DFT results

According to r2SCAN+U, ZrMn$_{2}$Sr$_{3}$O$_{9}$ (space group P$\bar{3}$m1, #164) has a bulk modulus B of 177 GPa.

According to r2SCAN meta-GGA, V$_{4}$Si$_{2}$C (space group Pbam, #55) has an E$_{form}$ of -0.58 eV per atom.

According to r2SCAN+rVV10 with HSE06 band edges, V$_\text{Se}$ in Al$_{2}$Mg$_{2}$Se$_{5}$ (space group P$\bar{3}$m1, #164) (1a site, fractional coordinates 0, 0, 0, growth limit where the defect forms most readily) (remark: further charges may be stable) has a formation energy in the +2 charge state with the Fermi level at the valence band maximum of -1.28 eV.

According to r2SCAN meta-GGA, TiCuF$_{6}$ (space group P$\bar{1}$, #2) has a C$_{45}$ of -3.7 GPa, a C$_{46}$ of 3.9 GPa and a C$_{56}$ of 14.8 GPa.

At the r2SCAN+U level, MgV$_{4}$O$_{20}$P$_{4}$ (space group P1, #1) shows an electric field gradient V$_{zz}$ at Mg of 1.00 ×10²¹ V/m², a η$_{Q}$(Mg) of 0.88, a Mg quadrupolar coupling constant C$_{Q}$ (absolute value) of 4.80 MHz and a highest Mg NQR frequency of 1.29 MHz.

According to r2SCAN meta-GGA, Ni$_{2}$Ti$_{6}$N (space group C2/m, #12) (remark: metallic, and in good metals electrons carry most of the heat) has a B/G of 2.59, a P-wave velocity V$_{P}$ of 6.56 km s⁻¹, a transverse speed of sound of 3.31 km s⁻¹, a Debye velocity of 3.71 km s⁻¹, a Θ$_{D}$ of 458 K and a minimum lattice thermal conductivity of 1.3 W/m·K.

At the revPBE level, MgB$_{4}$ (space group Pnma, #62) shows an E$_{form}$ of -0.14 eV per atom. In the lab, it shows a formation enthalpy of -105.1 kJ/mol, or -0.2179 eV/atom (298 K).

According to r2SCAN meta-GGA, Ca5Pd6Ag (space group Immm) has an E$_{form}$ of -0.57 eV per atom.